First-principles data

1. Ga1 In7 Sr2 (space group P-4m2, no. 115): r²SCAN ħω_p (intraband, unscreened) 3.78 eV, lowest bare plasma energy over all polarisations 2.29 eV, first (lowest) plasmon energy 11.04 eV, −ε′/ε″ (633 nm) 0.00, α_s (opaque sample) 36 %, visible light transmittance of a 10 nm film 16 %
2. Au5 Ge1 La6 (space group Immm, no. 71): r²SCAN ħω_p (intraband, unscreened) 3.01 eV, lowest bare plasma energy over all polarisations 2.93 eV, first (lowest) plasmon energy 12.04 eV, −ε′/ε″ (633 nm) 0.56, α_s (opaque sample) 39 %, visible light transmittance of a 10 nm film 36 %
3. Mn1 Ta5 W4 (space group P4/mmm, no. 123): r²SCAN ħω_p (intraband, unscreened) 6.67 eV, lowest bare plasma energy over all polarisations 5.69 eV, first (lowest) plasmon energy 23.90 eV, −ε′/ε″ (633 nm) 0.07, α_s (opaque sample) 36 %, visible light transmittance of a 10 nm film 24 %
4. Ir1 Ni1 Ta1 (space group Cmcm, no. 63): r²SCAN ħω_p (intraband, unscreened) 4.23 eV, lowest bare plasma energy over all polarisations 2.77 eV, first (lowest) plasmon energy 16.84 eV, α_s (opaque sample) 41 %, visible light transmittance of a 10 nm film 21 %, width of the energy range where the principal components of Re ε differ in sign 0.00 eV